Simulation summary

With PET-OMat-S (machine-learned potential), we obtain for Ba3PtAu2As3 [R32, no. 155] a lowest zone-centre optic mode frequency (negative when imaginary) of 56.09 cm^-1.
Calculations on Li2BeSn [F-43m, no. 216] with DFT-r2SCAN yield a lowest zone-centre optic mode frequency (negative when imaginary) of 255.9 cm^-1.
Calculations on Rh4NiPtAl6 [I4/mmm, no. 139] with DFT-PBEsol yield a lowest zone-centre optic mode frequency (negative when imaginary) of 89.60 cm^-1.
With PET-OMAD-S (machine-learned potential), we obtain for Y2InGa2N5 [I4mm, no. 107] a lowest zone-centre optic mode frequency (negative when imaginary) of -283.6 cm^-1.
With DFT-PBEsol, we obtain for In3GaAlP5 [R3m] a lowest zone-centre optic mode frequency (negative when imaginary) of 41.47 cm^-1, an average lattice thermal conductivity at 300 K of 24.83 W/mK, an in-plane (⊥ c) lattice thermal conductivity at 300 K of 28.26 W/mK, a c-axis lattice thermal conductivity at 300 K of 17.97 W/mK and a direction-averaged lattice contribution to the thermal conductivity at 300 K with every element isotopically pure of 25.07 W/mK.
With DFT-PBEsol, we obtain for Ti2FeIr2PdAl2 [P-4m2, no. 115] (+2% biaxial strain in the (001) plane, other dimensions held) a lowest zone-centre optic mode frequency (negative when imaginary) of 88.59 cm^-1.
With DFT-r2SCAN, we obtain for CaAuF5 [P-1, no. 2] (+1% biaxial strain in the (001) plane) a lowest zone-centre optic mode frequency (negative when imaginary) of 72.65 cm^-1, a ⟨ε∞⟩ of 2.255 and a static refractive index n(0) averaged over directions of 1.502.
With DFT-HSE06, we obtain for PtAl6 [C2/m, no. 12] a lowest zone-centre optic mode frequency (negative when imaginary) of 72.68 cm^-1.
Calculations on ZrNbAs [I4/mmm, no. 139] with DFT-HSE06 yield a lowest zone-centre optic mode frequency (negative when imaginary) of 118.1 cm^-1.
With DFT-r2SCAN, we obtain for RbLiCl2 [P4/nmm, no. 129] a lowest zone-centre optic mode frequency (negative when imaginary) of 40.47 cm^-1, a ⟨ε∞⟩ of 2.441, a static refractive index n(0) averaged over directions of 1.562 and a Δn (ne − no) of -0.016.
With DFT-PBEsol, we obtain for Fe4HfSi3 [P4/mmm, no. 123] a lowest zone-centre optic mode frequency (negative when imaginary) of 178.8 cm^-1.
With DFT-r2SCAN, we obtain for GaHBr [Immm, no. 71] a lowest zone-centre optic mode frequency (negative when imaginary) of 30.19 cm^-1, a ⟨ε∞⟩ of 3.902 and a static refractive index n(0) averaged over directions of 1.975.
Calculations on Cs4HgP2 [R-3m, no. 166] with DFT-PBEsol yield a lowest zone-centre optic mode frequency (negative when imaginary) of 31.74 cm^-1.
Calculations on Bi2Si2O7 [C2/m, no. 12] with optB88-vdW yield a lowest zone-centre optic mode frequency (negative when imaginary) of 50.14 cm^-1.
Calculations on Al4PSb3 [R3m, no. 160] with DFT-PBEsol yield a lowest zone-centre optic mode frequency (negative when imaginary) of 42.24 cm^-1.
With PET-OMAD-S (machine-learned potential), we obtain for YBS3 [C2/m, no. 12] a lowest zone-centre optic mode frequency (negative when imaginary) of 108.4 cm^-1.
With DFT-r2SCAN, we obtain for Hf3Te2Se [R32, no. 155] a lowest zone-centre optic mode frequency (negative when imaginary) of 92.99 cm^-1.
With DFT-PBEsol, we obtain for KCu4P3 [R-3m] a lowest zone-centre optic mode frequency (negative when imaginary) of 68.25 cm^-1.
With DFT-r2SCAN, we obtain for PdNi2Ga [P4/mmm, no. 123] a lowest zone-centre optic mode frequency (negative when imaginary) of 125.0 cm^-1.
Calculations on Au2HgGeS4 [I-42m, no. 121] with DFT-PBEsol yield a lowest zone-centre optic mode frequency (negative when imaginary) of -26.38 cm^-1.
With DFT-HSE06, we obtain for Ba2Rh2Zn [R-3m, no. 166] a lowest zone-centre optic mode frequency (negative when imaginary) of 24.33 cm^-1.
With DFT-PBEsol, we obtain for Mn2AlGe [I4mm, no. 107] (-1% uniaxial strain along [110]) a lowest zone-centre optic mode frequency (negative when imaginary) of 110.9 cm^-1.
With DFT-HSE06, we obtain for Y2Fe2Ga [Immm, no. 71] (remark: doubtful) a lowest zone-centre optic mode frequency (negative when imaginary) of 90.51 cm^-1.
With DFT (LDA), we obtain for La4O [Pm-3m, no. 221] a lowest zone-centre optic mode frequency (negative when imaginary) of 81.14 cm^-1.